First-principles data

Within GGA-PBEsol, BiHgRbBr₅Cl (P1, no. 1) is found to have a volume of the conventional unit cell (Z = 1) of 336.0 Å³. Na2MoF6 (P-31m) was studied in GGA-PBEsol, where its volume of the conventional unit cell equals 122.1 Å³ and its number of formula units Z equals 1. Au₂RbBr₇ (P1, no. 1) was studied in r2SCAN+rVV10, where its volume of the conventional unit cell (10 atoms) equals 311.8 Å³. L12 GaFe₃ was studied in r2SCAN meta-GGA, where its volume of the conventional unit cell equals 48.28 Å³ and its number of formula units Z equals 1. HfPbSe₃ (P-1, no. 2) was studied in GGA-PBEsol (remark: doubtful: two programs disagree under PBEsol), where its volume of the conventional unit cell (10 atoms) equals 270.0 Å³ and its volume per atom equals 27.00 Å³. Within r2SCAN meta-GGA, Ta8Nb4N11 (R-3m) is found to have a volume of the conventional unit cell (hexagonal axes) of 768.0 Å³ and a number of atoms in the cell of 69. gamma-molybdenum monocarbide was studied in PET-OMAD-S (machine-learned potential), where its volume of the conventional unit cell equals 20.33 Å³ and its number of atoms in the cell equals 2. WCu (P4/nmm) was studied in PET-OMat-S (machine-learned potential), where its volume of the conventional unit cell equals 57.31 Å³, its number of atoms in the cell equals 4 and its volume per atom equals 14.33 Å³. InY₂LaN (P4/mmm, no. 123) was studied in GGA-PBEsol, where its volume of the conventional unit cell equals 115.9 Å³ and its number of formula units Z equals 1. Within PET-OMAD-S (machine-learned potential), Ge3C (P-4m2) is found to have a volume of the conventional unit cell (4 atoms) of 67.18 Å³ and a volume per atom of 16.80 Å³. osmium tetraphosphide (C222₁, no. 20) was studied in MACE-MPA-0 (machine-learned potential), where its volume of the conventional unit cell equals 313.3 Å³ and its number of atoms in the cell equals 20. KYTe2 (R3m) was studied in GGA-PBEsol, where its volume of the conventional unit cell (hexagonal axes, 12 atoms) equals 415.1 Å³.